Computed values

r²SCAN+rVV10 run on Cs2Mg4In2P3 (I4/mmm) finished: average volume per atom = 30 Å3/atom
r²SCAN+U+rVV10 run on Mn2OI2 (I4/mmm) finished: net spin moment = 0.0 Bohr magnetons per atom